Simulation summary

## trigonal Dy2O2Se in P-3m1, no. 164
r²SCAN results
volume of the conventional unit cell: 85.90 Å³
number of formula units Z: 1
volume per atom: 17.18 Å³

## CuAu-ordered InGaSb2 in P-4m2
PBEsol results
cell volume: 126.2 Å³
number of atoms in the cell: 4

## orthorhombic RbLiCu2Br4 in I222, no. 23
MS-PBEl results
cell volume (16 atoms): 537.0 Å³

## rhombohedral AlSnS2 in R-3m, no. 166
r²SCAN results
cell volume (hexagonal axes, 12 atoms): 254.0 Å³

## orthorhombic CaZrO3 in Amm2, no. 38
SevenNet-l3i5 (machine-learned potential) results
conventional cell volume: 147.3 Å³
number of formula units Z: 2

## triclinic NaZn6TlGe8As16 in P1, no. 1
r²SCAN results
unit cell volume (32 atoms): 751.4 Å³
volume per atom: 23.48 Å³

## Hf11RuN16 in P2
r2SCANh results
unit cell volume (Z = 1): 303.0 Å³

## orthorhombic Fe3PdB2 in Fmm2, no. 42
HISS results
unit cell volume: 243.4 Å³
number of atoms in the cell: 24

## Cs2SnTe3 in P-1
HSE06 results
unit-cell volume (12 atoms): 606.4 Å³
volume per atom: 50.53 Å³

## FeIr4In3 in P4/mmm
MACE-MPA-0 (machine-learned potential) results
unit cell volume: 130.6 Å³
number of atoms in the cell: 8

## MnCoLiAu6 in Cm
SevenNet-0 (machine-learned potential) results
cell volume V (18 atoms): 297.9 Å³

## GdZnPO in R-3m
r²SCAN results
unit cell volume (hexagonal axes, 24 atoms): 403.9 Å³

## monoclinic SiSe in P21/c, no. 14
r2SCAN+rVV10 results
unit-cell volume (Z = 4): 195.8 Å³

## rhombohedral LaNiCuGa in R3m, no. 160
r²SCAN results
conventional cell volume (hexagonal axes): 227.0 Å³
number of atoms in the cell: 12

## 3R-NbS2
rVV10 results
cell volume V (hexagonal axes, 9 atoms): 180.1 Å³
volume per atom: 20.01 Å³

## tetragonal Sc4HfZrCo6 in I4/mmm, no. 139
PBEsol results
cell volume V: 358.3 Å³
number of atoms in the cell: 24